monoclinic Ag2Hg2SiSe3S2 [#9] / r2SCAN meta-GGA / net moment: 0.00 μB/formula unit
orthorhombic AgCuNi2F8 [#65] / r²SCAN+U / magnetic moment: 2.00 μB/formula unit
hexagonal RbBeP [#194] / HSE06 hybrid DFT / net magnetisation per formula unit: 0.00 μ_B
orthorhombic RbGeB3O7 [#33] / r2SCAN meta-GGA / total magnetic moment: 0.00 μB per formula unit